Q: What does r²SCAN give for Ni6WMg (space group No. 123)?
A: The unit cell volume (Z = 1) is 92.96 Å³.

Task: estimate the r2SCAN+rVV10 result for AgRu2P3 (space group No. 6).
Answer: unit cell volume 1062 Å³, number of atoms in the cell 72 and volume per atom 14.75 Å³

Task: estimate the PET-OMAD-S (machine-learned potential) result for PbSi5 (space group No. 10).
Answer: unit cell volume 270.9 Å³, number of formula units Z 2 and volume per atom 22.57 Å³

Task: estimate the PBE result for Ga7Sb2As5 (space group R3m).
Answer: unit cell volume (hexagonal axes, Z = 3) 1074 Å³

Task: estimate the r²SCAN result for AlLaPbO4 (space group No. 107).
Answer: unit cell volume 181.1 Å³ and number of atoms in the cell 14

Task: estimate the PBE result for Y2Al5In (space group I4/mmm).
Answer: unit cell volume 324.5 Å³, number of atoms in the cell 16 and volume per atom 20.28 Å³

Q: What does PBE give for Ti3Ge3S2O2 (space group C2)?
A: The unit cell volume is 315.0 Å³ and the number of atoms in the cell is 20.

Task: estimate the HSE06 result for Cu2NiRh (space group No. 25) (remark: doubtful).
Answer: unit cell volume (4 atoms) 49.81 Å³